DFT results

| formula | space group | theory | result |
|---|---|---|---|
| BaMn2Sb2 | I4/mmm | r2SCAN+rVV10 | rms displacement along one axis at 0 K (Ba) 0.044 Å; rms displacement along one axis at 0 K (Mn) 0.049 Å; rms displacement along one axis at 0 K (Sb) 0.040 Å |
| CsPO2F2 | Pnma | r²SCAN | rms displacement along one axis at 0 K (Cs) 0.051 Å; rms displacement along one axis at 0 K (P) 0.058 Å; rms displacement along one axis at 0 K (O) 0.082 Å; rms displacement along one axis at 0 K (F) 0.093 Å |
| KMgTiCl6 | C2/c | r2SCAN+U+rVV10 | rms displacement along one axis at 0 K (K) 0.067 Å; rms displacement along one axis at 0 K (Mg) 0.065 Å; rms displacement along one axis at 0 K (Ti) 0.052 Å; rms displacement along one axis at 0 K (Cl) 0.067 Å |
| Be3ZnO4 | I-42m | r²SCAN | rms displacement along one axis at 0 K (Zn) 0.038 Å; rms displacement along one axis at 0 K (Be) 0.058 Å; rms displacement along one axis at 0 K (O) 0.048 Å |
| fergusonite cerium niobate | - | r2SCAN+U | rms displacement along one axis at 0 K (Ce) 0.033 Å; rms displacement along one axis at 0 K (Nb) 0.034 Å; rms displacement along one axis at 0 K (O) 0.059 Å |
| wurtz-stannite CdAg2SiS4 | - | r²SCAN | rms displacement along one axis at 0 K (Ag) 0.056 Å; rms displacement along one axis at 0 K (Cd) 0.048 Å; rms displacement along one axis at 0 K (Si) 0.049 Å; rms displacement along one axis at 0 K (S) 0.054 Å |
| CuSmS2 | P21/c | r²SCAN | rms displacement along one axis at 0 K (Sm) 0.035 Å; rms displacement along one axis at 0 K (Cu) 0.053 Å; rms displacement along one axis at 0 K (S) 0.049 Å |
| RuPS | P21/c | r²SCAN | rms displacement along one axis at 0 K (Ru) 0.029 Å; rms displacement along one axis at 0 K (P) 0.042 Å; rms displacement along one axis at 0 K (S) 0.041 Å |